First-principles data

Crystal & Space group & System & Theory & Remark & Result \\
\hline
Ni2Ge3O8 & C2/m & (110)-oriented surface, 4.9 Å thin film & HSE03 & - & net magnetic moment 0.31 μB per atom \\
LaS(100) grown on NdB6(111) & - & - & r2SCAN+rVV10 & - & work of separation 1.17 J/m²; shortest distance across 2.68 Å; contact potential -2.17 eV \\
Co2OF3 & Cmcm & - & r2SCAN+U & - & volume 11.1 Å³ per atom \\
MnCo2Se4 & Fd-3m & 300 K & DFT-r2SCAN & - & cubic forces at classical thermal displacements percent of harmonic 17; four phonon percent of heat carrying phonons scattering 4; tunnelling percent of conductivity 2 \\
As16Sb10Se25.2Te48.8 glass & - & - & r2SCAN+D3 & a learned potential made the glass & formation energy 0.030 eV/atom \\
Zr5RuSb3 & P63/mcm & - & DFT-r2SCAN & - & net magnetic moment 0.00 μB per atom \\
LaBiO2Se & I4mm & - & RPA@r2SCAN & - & formation energy -2.18 eV per atom \\
BiAg2SbO4 & C2 & fixed K2BiSbO4 cell & DFT-r2SCAN & - & mean distance to the nearest neighbour 2.058 Å; mean distance from the Ag site to its 6 nearest neighbours 2.848 Å \\
1T-VSeS & - & - & r2SCAN+rVV10 & - & net magnetic moment 0.35 μB per atom \\
antiperovskite InCo3N & - & - & DFT-r2SCAN & metallic, and in good metals electrons carry most of the heat & electronic thermal conductivity by Wiedemann Franz at 300 K (PBEsol) 25 W/(m K); bulk over shear modulus 2.03; longitudinal sound speed 6.25 km/s; transverse sound speed 3.41 km/s; mean sound speed 3.80 km/s; Debye temperature 507 K; minimum lattice thermal conductivity 1.5 W/(m K) \\
Mg2BiYO6 & R3 & conduction electrons & r2SCAN + SOC & - & highest power factor over relaxation time (300 K) 2.9 ×10¹⁰ W/(m K² s); highest power factor over relaxation time (600 K) 7.2 ×10¹⁰ W/(m K² s); highest power factor over relaxation time (900 K) 11 ×10¹⁰ W/(m K² s) \\
As16Sb8Se76 glass & - & - & a learned potential & the network and its density may be an artifact of the potential & density 4.413 g/cm³; number density 32.509 atoms/nm³ \\
Cu4P3Se4 & P-1 & - & DFT-r2SCAN & - & energy above hull 7 meV/atom; cohesive energy 3.45 eV/atom; density 4.98 g/cm³ \\
Pt9Ni5Co4 & Cmmm & - & DFT-r2SCAN & - & largest atomic moment 2.22 μB; magnetisation 0.77 T; size of the spin polarisation at Fermi level 65 %; lead of parallel spins over the best other order 6 meV per magnetic atom \\
Ni4Co2Sc & I4/mmm & - & DFT-r2SCAN & - & permittivity at 633 nm (ε1) -5.0; permittivity at 633 nm (ε2) 25 \\
YbCuGa3 & C2/m & - & DFT-r2SCAN & metallic, and in good metals electrons carry most of the heat & bulk over shear modulus 2.04; longitudinal sound speed 3.99 km/s; transverse sound speed 2.18 km/s; mean sound speed 2.43 km/s; Debye temperature 277 K; minimum lattice thermal conductivity 0.68 W/(m K) \\
C16H14ClNO3S & P1 & - & r2SCAN+rVV10 & - & bulk over shear modulus 2.75; longitudinal sound speed 3.46 km/s; transverse sound speed 1.71 km/s; mean sound speed 1.92 km/s; Debye temperature 267 K; minimum lattice thermal conductivity 0.83 W/(m K) \\
AgCuZrMg & F-43m & - & TM & - & formation energy -0.09 eV per atom \\
PtLa2Ge3 & Fmmm & - & DFT-r2SCAN & - & reflectance (450 nm) 44 %; reflectance (550 nm) 46 %; reflectance (633 nm) 46 %; reflectance (650 nm) 47 % \\
GaSiTe3 & P-31m & conduction electrons & HSE06 + SOC & - & highest power factor over relaxation time (300 K) 9.3 ×10¹⁰ W/(m K² s); highest power factor over relaxation time (600 K) 28 ×10¹⁰ W/(m K² s); highest power factor over relaxation time (900 K) 48 ×10¹⁰ W/(m K² s) \\
IrYbBa2O6 & Fm-3m & 600 K & DFT-r2SCAN & - & frequency below which heat is carried (50%) 75 cm-1; frequency below which heat is carried (90%) 191 cm-1 \\
Ag3PSe4 & I-42m & electrons & r2SCAN + SOC & The undoped crystal's own electrons and holes change the coefficient by 10 μV/K or more up to 10¹⁸ per cm³ at 900 K, and the second set's often at heavier doping and lower temperature too. Those values hang on the gap, and on giving electrons and holes the same relaxation time. r2SCAN usually makes a gap too narrow. HSE06 gives these bands a gap of 1.29 eV & Seebeck coefficient at 600 K (doping 1e+18 per cm³) -319 μV/K; Seebeck coefficient at 600 K (doping 1e+19 per cm³) -147 μV/K; Seebeck coefficient at 600 K (doping 1e+20 per cm³) -63 μV/K \\
V7Ge & Pm-3 & In substituting for Ge, 1 in 4 & PBEsol+DMFT & - & largest lasting moment of a d shell in the paramagnet 0.211 μB; largest instantaneous moment of a d shell 1.909 μB \\
Zn2HgMgSe4 & I-42m & N at an interstitial site & r2SCAN+rVV10 & - & binding energy of one added N atom -3.01 eV; volume that one added N atom takes up 9.3 Å³; change of the cell's net moment with one N atom added 1 μB \\
lithium tetraselenophosphate & P-43m & - & DFT-HSE06 & - & calculated band gap 2.99 eV \\
ordered In0.2Al0.8N & R-3m & at 4 GPa & DFT-r2SCAN & without LO-TO splitting & highest zone-center phonon frequency 832 cm⁻¹ \\
PbGe7 & I-42m & - & DFT-r2SCAN & - & formation energy 0.09 eV per atom \\
BiCu3O2(SeO3)2Cl & Pmmn & - & r2SCAN+rVV10 & - & hole mass within layers 1.6 m_e; hole density of states mass 1.9 m_e; effective density of valence states at 300 K 6.6e+19 per cm³; distance to the next valence band of its spin 0.20 eV; distance to the valence top of the other spin 0.08 eV \\
Pd4Mn & I4/m & (231)-oriented surface & DFT-r2SCAN & - & surface energy 1.70 J/m² \\
amorphous SiO2/largely crystalline HfO2 with an oxide layer of 50% Sn and 50% Ti, at 10.9×10¹⁴ cations/cm² & - & - & DFT-r2SCAN & a learned potential made the glass; this method failed its lab check & threshold shift -0.137 V; added thickness 3.875 Å; energy per cation from its crystalline oxide 0.447 eV \\
rhombohedral perovskite potassium metaniobate & - & conduction electrons & r2SCAN + SOC & - & highest power factor over relaxation time (with a coefficient of at least 100 microvolt per K, 300 K) 20 ×10¹⁰ W/(m K² s) \\
BiNaSSe & R3m & - & GW (G0W0 from HSE06) & - & calculated band gap 2.19 eV \\